At the r2SCAN meta-GGA level, trigonal Ti6ON2 (space group P-31m, no. 162) shows a cell volume (Z = 1) of 110.3 Å³. At the r2SCAN+rVV10 level, rhombohedral KAuCl2 (space group R-3m, no. 166) shows a volume of the conventional unit cell (hexagonal axes, Z = 3) of 428.9 Å³ and a volume per atom of 35.74 Å³. According to PET-MAD-S 1.6 (machine-learned potential), CoNbO4 (space group C2/m) has a conventional cell volume (24 atoms) of 281.7 Å³ and a volume per atom of 11.74 Å³. At the GGA-PBEsol level, cotunnite-type SrCl2 (space group Pnma) shows a cell volume (Z = 4) of 298.8 Å³. At the GGA-PBEsol level, cubic Fe8Co4PbGe3 (space group P-43m, no. 215) shows a volume of the conventional unit cell (16 atoms) of 188.0 Å³. At the MS2 level, CsCl-type RhMn (remark: not the ground state; doubtful: the cell's symmetry or starting geometry may have kept it from a lower structure) shows a volume of the unit cell (2 atoms) of 27.24 Å³. At the r2SCAN meta-GGA level, cubic Pd6BeTl2 (space group Fm-3m, no. 225) shows a volume of the conventional unit cell (Z = 4) of 572.0 Å³. According to r2SCAN meta-GGA, Sr2AlSn5 (space group P4/mmm) has a unit cell volume (Z = 1) of 219.9 Å³. At the BEEF-vdW level, orthorhombic Ba2VO3H (space group Immm, no. 71) shows a volume of the unit cell of 214.7 Å³ and a number of formula units Z of 2. At the r2SCAN+rVV10 level, orthorhombic ZnAlSbSe (space group Pmn21, no. 31) shows a cell volume of 205.5 Å³ and a number of atoms in the cell of 8. At the GGA-PBEsol level, hexagonal K5AuAs2 (space group P63/mmc, no. 194) shows a cell volume V of 536.3 Å³ and a number of formula units Z of 2. At the MS0 level, cubic Sr3AsBr3 (space group Pm-3m, no. 221) shows a volume of the conventional unit cell (7 atoms) of 248.1 Å³ and a volume per atom of 35.44 Å³. According to r2SCAN meta-GGA, orthorhombic TaPd2Al (space group Cmmm, no. 65) has a cell volume V of 120.5 Å³ and a number of atoms in the cell of 8. At the r2SCAN meta-GGA level, La2Cu4Zn5 (space group Fmmm) shows a unit-cell volume (Z = 4) of 773.5 Å³. According to r2SCAN meta-GGA, Ru3CuAl8 (space group C2/m) has a unit-cell volume of 331.1 Å³ and a number of formula units Z of 2. At the PET-MAD-S 1.6 (machine-learned potential) level, Pd5InAs (space group P4/mmm) shows a unit cell volume of 112.9 Å³, a number of atoms in the cell of 7 and a volume per atom of 16.12 Å³. According to r2SCAN meta-GGA, Cu3Al20Sb21 (space group P1) has a unit-cell volume (44 atoms) of 1240 Å³. At the GGA-PBE level, orthorhombic AgCuIn2Se4 (space group Fmm2, no. 42) shows a unit cell volume (32 atoms) of 867.9 Å³. At the HSEsol level, orthorhombic SnGe8C3 (space group Pmm2, no. 25) shows a volume of the unit cell of 211.3 Å³ and a number of formula units Z of 1. At the r2SCAN+SOC level, hexagonal Y2ZnGe3 (space group P-6m2, no. 187) shows a cell volume of 123.1 Å³ and a number of atoms in the cell of 6. At the SevenNet-l3i5 (machine-learned potential) level, HgZn3OTe3 (space group R3m) shows a unit-cell volume (hexagonal axes) of 640.1 Å³, a number of formula units Z of 3 and a volume per atom of 26.67 Å³. According to PET-MAD-S 1.6 (machine-learned potential), monoclinic Ba4AgAs (space group P2/m, no. 10) has a unit cell volume (6 atoms) of 305.5 Å³. At the r2SCAN meta-GGA level, tetragonal Sc5Co4Ge (space group P4/mmm, no. 123) shows a unit cell volume (Z = 1) of 162.3 Å³. At the MS0 level, hexagonal Sc2AsTe (space group P63/mmc, no. 194) shows a unit cell volume of 183.2 Å³ and a number of atoms in the cell of 8.